Computed values

According to r2SCAN, orthorhombic YMg4Co [Pmma] has a magnon bandwidth of 239 meV.